DFT results

Q: What does r2SCAN meta-GGA give for WMoSi₂ [P4mm, no. 99]?
A: The volume is 14.0 Å³ per atom.

Q: What does r2SCAN meta-GGA give for CdHg₂Se₃ [F222, no. 22]?
A: The volume is 23.9 Å³ per atom.

Task: estimate the r2SCAN meta-GGA result for Li₂Rh [P6/mmm, no. 191].
Answer: volume 13.2 Å³ per atom

Task: estimate the r2SCAN meta-GGA result for Sc4SnGeN2 [P-6m2].
Answer: volume 16.1 Å³ per atom

Q: What does DFT-LDA give for CsClF₆ [R3̄m, no. 166]?
A: The volume is 15.8 Å³ per atom.

Task: estimate the r2SCAN meta-GGA result for PdAuF6 [P-1].
Answer: volume 13.7 Å³ per atom

Q: What does optPBE-vdW give for CaMg₂AsSb [P3m1, no. 156]?
A: The volume is 26.3 Å³ per atom.

Q: What does r2SCAN meta-GGA give for Sc3RhGa2 [P4/mmm]?
A: The volume is 17.9 Å³ per atom.

Q: What does r2SCAN meta-GGA give for SiN2 [Pa-3] (+2% uniaxial strain along [111])?
A: The volume is 7.4 Å³ per atom.

Q: What does BEEF-vdW give for BaInGe [P3m1, no. 156]?
A: The volume is 33.1 Å³ per atom.

Task: estimate the PET-MAD-S 1.6 (machine-learned potential) result for SrMg₂Au [Cmcm, no. 63].
Answer: volume 26.2 Å³ per atom

Q: What does r2SCAN meta-GGA give for Mg₃Cd(CO₃)₄ [R32, no. 155]?
A: The volume is 10.0 Å³ per atom.